- PdPtTe₃ [R3̄]: HSE06 calculated E_g 0.00 eV